DFT results

Within r2SCAN, Sr2CaMoO6 in Fm-3m is found to have a V_zz(Sr) of 0.00 ×10²¹ V/m², a V_zz(Ca) of 0.00 ×10²¹ V/m², a V_zz(Mo) of 0.00 ×10²¹ V/m², a V_zz(O) of -1.45 ×10²¹ V/m², a η of the EFG at O of 0.00 and an O quadrupolar coupling magnitude of 0.896 MHz.

A neutral Cu interstitial in FrAgF5 in C2/m (28-atom cell) was studied in HISS, where its D(E) averaged from about 0.4 eV below to about 0.4 eV above E_F equals 0.122 states/eV per atom.

Within r2SCAN, Sc2Ti2N3 in C2/m is found to have an avg. Bader charge (Sc) of 1.66 e, an avg. Bader charge (Ti) of 1.23 e and an avg. Bader charge (N) of -1.92 e.

C8H12Cu2O8P2 in P21/c was studied in r2SCAN+rVV10, where its shear modulus of elasticity equals 15.0 GPa, its elastic modulus equals 38.9 GPa, its Poisson's ratio equals 0.30, its density equals 2.41 g/cc, its bulk modulus equals 30.3 GPa and its universal anisotropy equals 2.4.